DFT results

| compound | space group | system | experiment | functional | remark | calculated band gap [eV] |
|---|---|---|---|---|---|---|
| HfNbCr4 intermetallic | #216 | +3% biaxial strain in the (110) plane, other dimensions held | - | v2-sregTM | - | 0.00 |
| K2AgAuSe2 | P-6m2 | - | - | hybrid DFT (HSE06) | - | 0.00 |
| sulvanite-type copper vanadium telluride | - | - | - | hybrid DFT (HSE06) | - | 1.10 |
| Cd12Ge17B8O58 | P-4 | - | Cd12Ge17B8O58 (phase not stated): band gap 4.27 eV (powder) | vdW-DF2 | - | 1.43 |
| Cs3Ag3As2 | R-3m | - | - | HSE06 with spin-orbit coupling | - | 2.00 |
| tungsten rhenium boride WReB8 | #187 | - | - | DFT (r2SCAN) | - | 0.00 |
| ordered ZnS0.5Se0.5 | #122 | - | - | revM06 | - | 4.26 |
| ordered Ge0.5Si0.5O2 | #216 | - | - | DSH | - | 9.91 |
| calcium platinum nickel phosphide Ca2PtNi3P4 | #115 | - | - | hybrid DFT (HSE06) | - | 0.00 |
| ordered Zr0.5Ti0.5C | #123 | - | - | DFT-LDA | - | 0.00 |
| Dy3NiSn3 intermetallic | #12 | - | - | DFT (r2SCAN) | 4f levels left out | 0.00 |
| Ca3Au9Sn2 intermetallic | #71 | - | - | DFT (r2SCAN) | - | 0.00 |
| potassium mercury aluminum fluoride KHgAlF6 | #163 | - | - | hybrid DFT (HSE06) | - | 5.28 |
| Si2H6Zn | #14 | - | - | revM06 | - | 4.71 |
| Ba2Au2SnP | P-6m2 | - | - | DFT (r2SCAN) | - | 0.00 |
| Cd3Hg3CsGeAs3Se12 | #146 | - | - | hybrid DFT (HSE06) | - | 2.36 |
| K5SbO4Br2 | #38 | - | - | hybrid DFT (HSE06) | - | 3.64 |
| zinc iron oxide ZnFeO2 | #8 | - | - | r2SCAN+U | - | 0.17 |
| ordered GeS0.2Se0.6Te0.2 | #160 | - | - | hybrid DFT (HSE06) | - | 0.51 |
| titanium tungsten phosphide Ti2WP2 | #127 | on the lattice of Ti2WB2 | - | vdW-DF2 | - | 0.00 |
| calcium tin sulfide Ca2SnS4 | #62 | - | Ca2SnS4 (orthorhombic): band gap 2.32 eV | hybrid DFT (HSE06) | - | 3.52 |
| WP | P63/mmc | started as NiAs type | WP (B31, Pnma): band gap 0 eV (a metal, no gap) | DFT-LDA | - | 0.00 |
| RbCuPdF5 | Pnma | - | - | r2SCAN+U | - | 1.10 |
| MgFe2NiC | P4/mmm | - | - | hybrid DFT (HSE06) | - | 0.00 |
| Tl3AsS3 | #160 | -1.6% biaxial strain in the (0001) plane | - | DFT-LDA | - | 0.42 |
| cesium radium oxide Cs2Ra2O3 | #14 | - | - | r2SCAN+rVV10 | - | 1.32 |
| Sc4Zr5 intermetallic | #139 | (110) face, 20.2 Å film | - | HISS | - | 0.00 |
| C10H16ClCuN4S2 | #15 | - | - | r2SCAN+rVV10 | - | 3.17 |
| Na3MoH8 | I-42m | - | - | hybrid DFT (HSE06) | - | 2.98 |
| SbAsSe3 | #62 | - | - | an optimally tuned hybrid with spin-orbit coupling | - | 0.77 |
| potassium vanadium oxide K3V3O8 | #164 | - | - | hybrid DFT (HSE06) | - | 2.83 |
| BiN8S16As7F48 | #12 | - | - | rev-vdW-DF2 | - | 1.75 |